DFT results

HSE06 run on baddeleyite-type HfO2, Sc–Sc complex (Sc_{Hf}–Sc_{Hf}) finished: metastable transition level above valence band (0/-1) = 1.55 eV, metastable transition level below conduction band (0/-1) = 4.14 eV, metastable transition level above valence band (-1/-2) = 0.96 eV, metastable transition level below conduction band (-1/-2) = 4.73 eV
r2SCAN run on HfZrO4 in Pc, Mg on Hf's site next to a vacancy of O, an ordered alloy finished: metastable transition level above valence band (+1/0) = 0.04 eV, metastable transition level above valence band (-3/-4) = 4.60 eV